| crystal | space group | functional | remark | result |
|---|---|---|---|---|
| CaSiF6 | Fm-3m | r2SCAN | - | unit cell volume (Z = 4) 486.7 Å³ |
| Al₃Ga₂PdMg₃ | #189 | HSE06 | - | unit cell volume 161.4 Å³; number of atoms in the cell 9; volume per atom 17.93 Å³ |
| KNO₂ (potassium nitrite) | #14 | r2SCAN | - | unit cell volume 281.3 Å³; number of atoms in the cell 16 |
| V6MnRh | Amm2 | r2SCAN | - | unit cell volume (16 atoms) 206.6 Å³; volume per atom 12.91 Å³ |
| Ba2Cu3O4Cl2 | I4/mmm | vdW-DF3-opt2 | - | unit cell volume (Z = 2) 421.3 Å³ |
| TiHfIn₂Ag₂S₈ | #17 | r²SCAN+rVV10 | - | unit cell volume 602.8 Å³; number of formula units Z 2 |
| ZrSc₂N₂ | #166 | r2SCAN | - | unit cell volume (hexagonal axes) 216.9 Å³; number of atoms in the cell 15 |
| Zn₄Pt₂Ba | #139 | HSE03 | - | unit cell volume (14 atoms) 249.6 Å³ |
| low-temperature monoclinic BaBiO3 | P21/c | r2SCAN | - | unit cell volume (20 atoms) 331.4 Å³; volume per atom 16.57 Å³ |
| scheelite-type sodium bismuth double tungstate | #82 | MS-B86bl | - | unit cell volume (Z = 2) 332.9 Å³ |
| Ni₂NbSi₂ | #139 | HSEsol | - | unit cell volume (10 atoms) 124.0 Å³; volume per atom 12.40 Å³ |
| BaInAlTe4 | P4/nbm | rev-vdW-DF2 | - | unit cell volume 517.8 Å³; number of formula units Z 2; volume per atom 36.99 Å³ |
| C₂₂H₁₈N₂O₂S₄ | #14 | PET-OMAD-S+D3(BJ) (machine-learned potential) | doubtful: it relaxed to a cell whose proportions differ from the given one's by over 8% | unit cell volume (Z = 2) 1000 Å³ |
| SnIn₂CuBa | #107 | r2SCAN | - | unit cell volume 265.0 Å³; number of formula units Z 2 |
| ZnCrF4 | P3 | r²SCAN+U | - | unit cell volume 871.2 Å³; number of atoms in the cell 72 |
| TiZrSe₂S₄ | #6 | r²SCAN+rVV10 | - | unit cell volume 165.5 Å³; number of formula units Z 1 |
| Zn₂Cu₃Ca₄P₅ | #194 | r2SCAN | - | unit cell volume (28 atoms) 519.4 Å³ |
| Rh₃LiO₆ | #8 | r2SCAN | - | unit cell volume 204.4 Å³; number of formula units Z 2 |
| AuMoZrHf | #216 | BEEF-vdW | - | unit cell volume 306.9 Å³; number of atoms in the cell 16 |
| TlPd₂Li | #139 | SevenNet-l3i5 (machine-learned potential) | - | unit cell volume 133.6 Å³; number of formula units Z 2 |
| Pd₂LaSrP₂ | #194 | r2SCAN | - | unit cell volume (12 atoms) 259.4 Å³; volume per atom 21.62 Å³ |
| La2RuPt3P4 | P-4m2 | r2SCAN | - | unit cell volume (10 atoms) 176.6 Å³; volume per atom 17.66 Å³ |
| LiLuBaS₂Te | #63 | r2SCAN | - | unit cell volume (24 atoms) 652.7 Å³ |
| AlMo₂TiC₂ MAX phase | - | MS1 | - | unit cell volume 144.9 Å³; number of formula units Z 2 |
| Al₅Pt₂Ti | #139 | r2SCAN | - | unit cell volume 242.0 Å³; number of atoms in the cell 16; volume per atom 15.13 Å³ |
| Hg₃O₅As | #14 | r2SCAN | - | unit cell volume 573.8 Å³; number of atoms in the cell 36 |
| ordered In₁.₅Al₀.₅O₃ | #62 | r2SCAN | - | unit cell volume 506.4 Å³; number of atoms in the cell 40; volume per atom 12.66 Å³ |
| AgLaF₄ | #166 | PBEsol+D3(BJ) | - | unit cell volume (hexagonal axes) 281.1 Å³; number of atoms in the cell 18; volume per atom 15.61 Å³ |
| Ti2Ga3 | P4/m | r2SCAN | - | unit cell volume (Z = 2) 154.9 Å³ |
| ZnCd₂Sb₂ | #156 | PET-MAD-S 1.6 (machine-learned potential) | - | unit cell volume (Z = 1) 128.9 Å³ |
| Sb (elemental antimony) | #64 | r²SCAN+rVV10 | - | unit cell volume 498.1 Å³; number of atoms in the cell 16 |
| Al₃ZnSc₃Ge₂ | #189 | MACE-MPA-0 (machine-learned potential) | - | unit cell volume 159.3 Å³; number of atoms in the cell 9 |